crystal & space group & theory & result \\
\hline
Sr$_{2}$Sc$_{2}$Si$_{2}$O & I4/mmm, No. 139 & DFT (r2SCAN) & ΔE$_{hull}$ 0.0 meV atom⁻¹; cohesive energy E$_{c}$ 4.86 eV per atom; total DOS at the Fermi energy 0.04 per eV per atom; bare electronic specific heat coefficient γ 0.70 mJ/(mol K²); density ρ 3.57 g/cm³ \\
NaBa3BiO6 & R-3c & DFT (r2SCAN) & constant-volume heat capacity (Cv, 50 K) 63 J/(mol K); constant-volume heat capacity (Cv, 100 K) 135 J/(mol K); constant-volume heat capacity (Cv, 200 K) 210 J/(mol K); constant-volume heat capacity (Cv, 298 K) 240 J/(mol K); constant-volume heat capacity (Cv, 600 K) 264 J/(mol K); constant-volume heat capacity (Cv, 1000 K) 271 J/(mol K) \\
Ga$_{2}$Te$_{2}$S & Cc, No. 9 & r2SCAN+rVV10 & vibrational entropy at 50 K 30.0 J/(mol K); vibrational entropy at 100 K 76.0 J/(mol K); vibrational entropy at 200 K 144.0 J/(mol K); vibrational entropy at 298 K 189.5 J/(mol K); vibrational entropy at 600 K 273.5 J/(mol K); vibrational entropy at 1000 K 336.5 J/(mol K) \\
Hg$_{3}$HfSe$_{2}$Cl$_{6}$ & P2$_{1}$/c, No. 14 & r2SCAN+rVV10 & vibrational entropy at 50 K 108 J/(mol K); vibrational entropy at 100 K 228 J/(mol K); vibrational entropy at 200 K 398 J/(mol K); vibrational entropy at 298 K 509 J/(mol K); vibrational entropy at 600 K 713 J/(mol K); vibrational entropy at 1000 K 865 J/(mol K) \\